Calculated properties

Crystal & Space group & Functional & Unit-cell volume (Z = 1) [Å³] & Volume per atom [Å³] \\
\hline
Zr2NbHfSi4 & Pm & PET-OMat-S (machine-learned potential) & 135.9 & 16.99 \\